{"compound": "clinopyroxene magnesium metagermanate", "method": "r²SCAN", "heat of formation [eV per atom]": -2.35, "observed": "MgGeO3 (phase not stated): formation enthalpy = -1208.3 kJ/mol, or -2.5046 eV/atom (298 K)"}
{"compound": "(001)-oriented γ-Nb4N3 surface", "system": "Nb2N-terminated, with Nb beneath", "method": "r²SCAN", "vacuum work function [eV]": 3.21}
{"compound": "monoclinic BiSb3Te6", "space_group": "C2/m", "system": "C2/m site ordering, fraction of unlike pairs = 37%", "method": "PET-OMat-S (machine-learned potential)", "volume per atom [Å^3/atom]": 33.7}
{"compound": "cubic Hf3N4", "space_group": "I-43d", "system": "Pt substituting for Hf, 1 in 12", "method": "MACE-MPA-0 (machine-learned potential)", "substitution energy E_sub [eV]": 7.18}
{"compound": "monoclinic ZrGe2Si3N8", "space_group": "Cc", "system": "neutral silicon antisite on the germanium site (SiGe) (site 1 of 2), 28-atom cell, chemical potentials of the pure elements", "method": "r2SCAN+D3(BJ)-ATM", "E_f [eV]": -2.26}
{"compound": "NaTlFe2Br8", "space_group": "C2/m", "method": "r2SCAN+U+rVV10 shifted to the HSE06 gap", "photon energy at which the direct absorption coefficient reaches 1 μm⁻¹ [eV]": 2.89, "calculated absorption onset relative to the band gap [eV]": 0.10, "photon energy at which the direct absorption coefficient reaches 10 μm⁻¹ [eV]": 2.98, "direct contribution to the absorption coefficient at 589 nm [per μm]": 0.00, "ideal solar cell efficiency η (thickness L = 0.5 μm, direct absorption) [%]": 5.8}
{"compound": "hexagonal nickel selenide", "space_group": "P63/mmc", "system": "at a temperature of 600 K", "method": "r²SCAN", "intragranular κ_lat along the a axis (grain size 100 nm) [W m⁻¹ K⁻¹]": 2.3, "grain-interior phonon thermal conductivity parallel to b at 100 nm grain size [W m⁻¹ K⁻¹]": 2.3, "lattice contribution to the thermal conductivity along c within one grain of size 100 nm [W m⁻¹ K⁻¹]": 2.2}
{"compound": "tetragonal Ga2CuRhLa", "space_group": "P4/nmm", "method": "r²SCAN", "La 5d projected DOS at the Fermi level (states/eV per La atom)": 0.73, "La 4f projected DOS at the Fermi level (states/eV per La atom)": 0.093, "Rh 4d projected DOS at the Fermi level (states/eV per Rh atom)": 0.25, "Cu 3d projected DOS at the Fermi level (states/eV per Cu atom)": 0.13, "Ga 4s projected DOS at the Fermi level (states/eV per Ga atom)": 0.054, "Ga 4p projected DOS at the Fermi level (states/eV per Ga atom)": 0.49}
{"compound": "rhombohedral Ni7La3B2", "space_group": "R-3m", "method": "r²SCAN", "Re εr at 633 nm wavelength": 1.9, "imaginary dielectric function ε2(633 nm)": 22}
{"compound": "monoclinic Ga2Pt4U3", "space_group": "C2/m", "method": "r²SCAN", "electronic density of states N(EF) with SO coupling [per eV per atom]": 0.74}
{"compound": "Fe8Al2Si", "space_group": "C2/m", "method": "r²SCAN", "Al-site Vzz [×10²¹ V/m²]": 0.51, "EFG asymmetry parameter η at the Al site": 0.72, "Al quadrupolar coupling magnitude [MHz]": 1.79, "highest zero-field quadrupole resonance frequency of the Al nuclei [MHz]": 0.497, "Si-site Vzz [×10²¹ V/m²]": 1.10, "EFG asymmetry parameter η at the Si site": 0.50}
{"compound": "monoclinic LiSb3O8", "space_group": "C2/m", "method": "HSE06", "calculated lowest direct bandgap [eV]": 2.007}
{"compound": "orthorhombic BaSi6ON8", "space_group": "Imm2", "method": "HSE06", "calculated minimum direct energy gap [eV]": 5.72, "bandgap calculated with spin–orbit coupling (SOC) [eV]": 5.62}
{"compound": "La2Ni5Ga3", "space_group": "Ibam", "method": "r²SCAN", "interband contribution to ε2 at 3 eV": 11, "interband contribution to ε2 at 5 eV": 5.8}
{"compound": "tetragonal Fr3GeF7", "space_group": "P4/mbm", "method": "r²SCAN", "energy above hull (E_hull) [meV per atom]": 0.0, "ρ_calc [g/cc]": 6.26, "ΔEf with SOC [eV per atom]": -2.945}
{"compound": "monoclinic Nd5As4O12Cl3", "space_group": "P2/c", "method": "r²SCAN", "average partial charge on neodymium by Bader partitioning [e]": 2.26, "average partial charge on arsenic by Bader partitioning [e]": 1.76, "average partial charge on oxygen by Bader partitioning [e]": -1.33, "average partial charge on chlorine by Bader partitioning [e]": -0.78}
{"compound": "triclinic AlLuBa2Se5", "space_group": "P-1", "method": "r2SCAN+rVV10", "energy above hull (E_hull) [meV per atom]": 0.0, "E_coh per atom [eV per atom]": 4.93, "ρ_calc [g/cc]": 5.61}
{"compound": "tetragonal W5MoNb4Ta2", "space_group": "I4/mmm", "method": "r2SCAN+SOC", "volume per atom [Å^3/atom]": 16.8}
{"compound": "C5H5NIBr", "space_group": "P-1", "method": "r2SCAN+rVV10", "energy above hull (E_hull) [meV per atom]": 246, "E_coh per atom [eV per atom]": 4.51, "ρ_calc [g/cc]": 2.59, "ΔEf with SOC [eV per atom]": -0.053}
{"compound": "orthorhombic In3RhMgCa", "space_group": "Pmma", "method": "r²SCAN", "Mg quadrupolar coupling magnitude [MHz]": 16.5, "highest zero-field quadrupole resonance frequency of the Mg nuclei [MHz]": 4.94, "Rh-site Vzz [×10²¹ V/m²]": 6.35, "EFG asymmetry parameter η at the Rh site": 0.23}
{"compound": "monoclinic Sr3Ge2P4", "space_group": "P21/c", "method": "r2SCAN+rVV10", "hole effective mass along b [m₀]": 0.62, "valence-band hole effective mass at an angle of 13° to the reciprocal axis a* [m₀]": 0.75, "hole effective mass mh* at 13° from [001] [m₀]": 1.4}
{"compound": "Sb3P", "space_group": "P-1", "method": "rVV10", "heat of formation [eV per atom]": 0.09}
{"compound": "Ba3P2S8", "space_group": "P-3m1", "method": "r2SCAN+rVV10", "wavenumber shift per unit pressure of the highest-lying mode [cm-1/GPa]": 5.0, "γi of the highest-frequency mode": 0.33, "lowest mode gamma of vibrations at 50 cm-1 or higher": 0.32, "incompressibility [GPa]": 40}
{"compound": "rhombohedral ScAsO3", "space_group": "R-3", "method": "vdW-DF-cx", "net magnetization [μB/atom]": 0.00}
{"compound": "cubic MnFr2Cl6", "space_group": "Fm-3m", "method": "r2SCAN+U+rVV10", "energy above hull (E_hull) [meV per atom]": 0.0, "ρ_calc [g/cc]": 4.37, "ΔEf with SOC [eV per atom]": -1.669}
{"compound": "trigonal RuLiF6", "space_group": "P312", "system": "neutral native lithium interstitial (Li_i), 24-atom cell, chemical potentials of the pure elements", "method": "HSE06", "remark": "doubtful: it includes the strain energy of another functional's geometry", "E_f [eV]": -4.51}
{"compound": "(01-15)-oriented rhombohedral ScAuS2 surface", "space_group": "R-3m", "method": "r²SCAN", "surface formation energy [J m-2]": 0.55}
{"compound": "(110)-oriented tetragonal W3P surface", "space_group": "I-42m", "system": "W-terminated, with 2 W beneath", "method": "r²SCAN", "displacement of surface tungsten atoms away from the middle of the slab [angstrom]": -0.36}
{"compound": "SnGe2SiO8", "space_group": "C2/m", "method": "PET-OMat-S (machine-learned potential)", "volume per atom [Å^3/atom]": 10.0}
{"compound": "cubic Fe3MgSr4O12", "space_group": "Im-3m", "method": "r2SCAN+U", "saturation magnetization [T]": 0.57, "spin polarization ratio at the Fermi level [%]": -48}
{"compound": "monoclinic Au4ZrMg", "space_group": "C2/m", "method": "r²SCAN", "bare Drude plasma energy [eV]": 4.40, "smallest principal Drude plasma energy ħω_p [eV]": 3.58, "ħω of the lowest plasmon [eV]": 10.70, "absorptance averaged over the solar spectrum in the opaque limit [%]": 48, "visible light transmittance of a 10 nm film [%]": 25, "energy width ΔE of the hyperbolic window [eV]": 0.00}
{"compound": "monoclinic TiNaCs2F6", "space_group": "C2/m", "method": "r2SCAN+U", "heat of formation [eV per atom]": -3.36}